DFT results

## zinc-blende GaAs in F-43m, Pt_Ga
DD-RSH-CAM results
zero phonon line (hole capture at charge -1): 0.79 eV
relaxation energy (hole capture at charge -1): 0.21 eV
mean phonon energy (hole capture at charge -1): 21 meV
lower bound on the Huang Rhys factor (hole capture at charge -1): 9.8
classical barrier to nonradiative capture (hole capture at charge -1): 0.42 eV
emission peak if radiative (hole capture at charge -1): 0.59 eV

## cation-ordered rock-salt Li3NbO4, Co_Li
r²SCAN with HSE06 band edges results
remark: further charges may be stable
zero phonon line (hole capture at charge 0): 3.60 eV
relaxation energy (hole capture at charge 0): 0.95 eV
mean phonon energy (hole capture at charge 0): 69 meV
lower bound on the Huang Rhys factor (hole capture at charge 0): 13.7
classical barrier to nonradiative capture (hole capture at charge 0): 1.86 eV
emission peak if radiative (hole capture at charge 0): 2.66 eV